Computed values

Task: estimate the PET-OMAD-S (machine-learned potential) result for trigonal InB2N2P (P3m1, #156).
Answer: unit cell volume 131.5 Å³, number of atoms in the cell 12 and volume per atom 10.96 Å³

Task: estimate the r2SCAN+rVV10 result for trigonal YAuTe2 (P3m1, #156).
Answer: unit-cell volume (4 atoms) 121.5 Å³

Q: What does GGA-PBE give for hexagonal V2IrIn3 (P63/mmc, #194)?
A: The volume of the conventional unit cell (12 atoms) is 233.5 Å³.

Task: estimate the r2SCAN+rVV10 result for luzonite-type In0.25Ga0.75As.
Answer: volume of the conventional unit cell (8 atoms) 190.8 Å³

Task: estimate the SevenNet-l3i5 (machine-learned potential) result for monoclinic ordered Sn0.25Ge0.75 (Cm, #8).
Answer: unit-cell volume 640.0 Å³ and number of atoms in the cell 24

Task: estimate the PBE+U result for MgMnZr2O6 (R3).
Answer: unit cell volume (hexagonal axes) 367.5 Å³ and number of atoms in the cell 30

Q: What does GGA-PBE give for orthorhombic W3Ni2Al4 (C222, #21)?
A: The unit cell volume is 259.3 Å³ and the number of atoms in the cell is 18.

Q: What does PBE+D3(BJ) give for trigonal Os2Se3Te (P3m1, #156)?
A: The cell volume is 126.5 Å³ and the number of formula units Z is 1.